compound, symmetry, theory, result
BaLu2O4, Cmcm, PBEsol, unit cell volume 412.0 Å³; number of formula units Z 4; volume per atom 14.72 Å³
AlIn2N4Sc, R3m, PBEsol, unit cell volume (hexagonal axes) 266.9 Å³; number of formula units Z 3
Fe9Te8, Fm-3m, r2SCAN, unit cell volume 1593 Å³; number of atoms in the cell 68; volume per atom 23.42 Å³
AlC2Mo4Ti, P-6m2, PBEsol, unit cell volume (8 atoms) 106.1 Å³